Computed values

formula	symmetry	theory	remark	result
Li9Mn2N8	Pmm2	DFT-PBE	-	magnetic moment 0.96 μB/formula unit
orthorhombic Y₃InSe₆	#36	r2SCAN+rVV10	-	magnetic moment 0.00 μB/formula unit
cubic In₄Si₃P₃N₁₃	#218	DFT-r2SCAN	-	net magnetic moment 0.00 μB/formula unit
tetragonal V₄NiRu₅	#123	DFT-r2SCAN	-	total magnetic moment 0.66 μB/formula unit
KV4O9	Pmn21	PBE+U	another spin order may be lower	total magnetic moment per formula unit 3.00 μB
PdCrF6	R-3	r2SCAN+U	-	magnetic moment 0.00 μB/formula unit
trigonal FeMo₂	#164	DFT-PBE	another spin order may be lower	total magnetic moment 2.44 μB per formula unit
orthorhombic Gd₄GaSbS₉	#41	rVV10	in its own antiferromagnetic order	net moment 0.00 μB/formula unit
MgCrN2	Pna21	r2SCAN+rVV10	-	total magnetic moment 2.0 μB per formula unit
Ti5CuSn3	P63/mcm	DFT-r2SCAN	-	total spin moment per formula unit 2.38 μB
BaB4O7	C2	DFT-r2SCAN	-	total magnetic moment 0.00 μB/formula unit
SrCaLa2Co	P4/mmm	DFT-r2SCAN	-	total spin moment 0.00 μB per formula unit
hexagonal HfMn₂O₃	#190	DFT-r2SCAN	another spin order may be lower	total spin moment 8.02 μB per formula unit
hexagonal Zr₂FeN	#194	DFT-PBEsol	-	magnetic moment 0.81 μB per formula unit
V2NiGe	P21/m	DFT-r2SCAN	-	total magnetic moment 0.00 μB/formula unit
MgMn2GeO6	R3	DFT-r2SCAN	another spin order may be lower	net magnetisation per formula unit 2.0 μ_B
AuSbF8	P-1	r2SCAN+D4	-	magnetic moment 0.00 μB/formula unit
rhombohedral Cd₁₅ZnSe₁₅S₁₇	#146	DFT-r2SCAN	-	total spin moment 0.00 μB/formula unit
orthorhombic Ce₂Cu₂O₂TeS	#74	SOGGA	another spin order may be lower	net magnetic moment 1.97 μB/formula unit
Nb2Co3Ga	P63/mmc	DFT-r2SCAN	-	magnetic moment per formula unit 6.43 μB
hexagonal MgZr₂Zn₆	#191	DFT-PBE	-	net moment per formula unit 0.00 μB
tetragonal Cs₂RhF₄Cl₂	#139	DFT-HSE06	-	magnetic moment 1.00 μB/formula unit
VCr3Al5	Imm2	DFT-r2SCAN	doubtful; another spin order may be lower	total spin moment 7.27 μB/formula unit
cubic CoCuNiSn	#216	DFT-PBEsol	-	total magnetic moment per formula unit 0.43 μB